First-principles data

TiNbNi (Ima2) by r2SCAN -> conventional cell volume (Z = 4) 180.6 Å³
CdO₂Sn (I4mm) by PBE+D3(BJ) -> unit-cell volume 151.1 Å³, number of atoms in the cell 8
At₆H₃LaSc₂ (Cm) by HSE06+D3(BJ) -> unit cell volume (24 atoms) 615.7 Å³, volume per atom 25.65 Å³
Li2Lu2Pd2SiGe (R3m) by PET-OMat-S (machine-learned potential) -> cell volume V (hexagonal axes) 393.1 Å³, number of atoms in the cell 24
vacancy-ordered double perovskite Br₆Rb₂Sn (Fm3̄m) by r2SCAN -> unit cell volume (Z = 4) 1243 Å³, volume per atom 34.53 Å³
SSeZn₂ (P4̄m2) by PBEsol -> unit cell volume (4 atoms) 83.14 Å³
O₂W (Cmcm) by MACE-MPA-0 (machine-learned potential) (remark: doubtful) -> volume of the conventional unit cell 126.8 Å³, number of formula units Z 4
Hg₃Mg₂SSeTe₃ (C222₁) by PBEsol -> unit cell volume 1224 Å³, number of formula units Z 4
La3Ru (Pnma) by r2SCAN -> unit-cell volume 498.4 Å³, number of formula units Z 4, volume per atom 31.15 Å³
TaCuGe (P4/nmm) by r²SCAN+SOC -> unit-cell volume (Z = 2) 87.45 Å³
Cd₃Mg₂Se₅ (R3̄m) by LDA -> cell volume (hexagonal axes) 638.3 Å³, number of formula units Z 3
Br₃Rb (I4/mcm) by r2SCAN -> unit cell volume (16 atoms) 605.9 Å³
PbCaCd2O4 (P4/mmm) by MACE-MPA-0 (machine-learned potential) -> unit cell volume (Z = 1) 124.9 Å³
AgBi₃Te₅ (C2/m) by r²SCAN+rVV10 -> cell volume V 1188 Å³, number of atoms in the cell 36
TiAuAl (P63/mmc) by r2SCAN -> cell volume V 97.28 Å³, number of formula units Z 2
O₄SiSn (P2₁/c) by LDA -> cell volume V 116.4 Å³, number of atoms in the cell 12